Computed values

When orthorhombic ordered Ba0.5Ca0.5CuAs0.5Sb0.5 in Pmm2 (2/2 SL) is calculated with PET-OMat-S (machine-learned potential), the formation energy from the elements is -0.7 eV/atom. We ran DFT (r2SCAN) on orthorhombic WRh3 in Pmmn and found that its unscreened Drude plasma energy is 4.11 eV, its smallest principal value of unscreened ħω_p is 3.96 eV, its lowest volume plasmon energy E_p is 10.30 eV, its solar absorptance α_s (opaque) is 35 %, its luminous transmittance of a 10 nm thick film is 8 % and its hyperbolic window width is 0.00 eV. When the 119Sn Mössbauer spectrum of orthorhombic Cu2NiSn in Pmmn is calculated with DFT (r2SCAN), the Sn isomer shift δ (vs. CaSnO3 or SnO2) is 1.45 mm/s, the quadrupole splitting (QS) at the Sn site is -0.34 mm/s, the principal EFG component V_zz at the Sn site is 4.05 ×10²¹ V/m² and the quadrupole asymmetry parameter for tin is 0.02. When Ag2SnSiS4 in Pmn21 is calculated with DFT (r2SCAN), the convex hull distance ΔE_hull is 11 meV/atom, the atomisation energy per atom is 3.65 eV/atom, the mass density is 4.47 g/cm³ and the formation energy with SOC is -0.462 eV/atom. When the cubic VN (100)/orthorhombic BaZnF4 (010) interface is calculated with r2SCAN+rVV10 (remark: this method failed a lab check: work of separation), the work of separation is 0.69 J m-2. When monoclinic CsZnMnCl5 in C2/c is calculated with hybrid DFT (HSE06), the computed energy gap is 4.9 eV. When orthorhombic GaAlO3 in Pna2_1 is calculated with DFT (r2SCAN) (remark: signs depend on the cell's orientation), the r23 is -0.88 pm/V, the r33 is -0.33 pm/V, the r42 is -0.20 pm/V, the r13 is -0.11 pm/V and the r51 is 0.08 pm/V. We ran r2SCAN with HSE06 band edges on the Sr/CdTe (110) metal-semiconductor junction (remark: this method failed a lab check: a barrier's change between two contacts on one III–V crystal; this method failed a lab check: a barrier's change between two nitrides or other such compounds on Si or Ge) and found that its electron barrier height is -0.20 eV and its hole barrier height is 1.45 eV.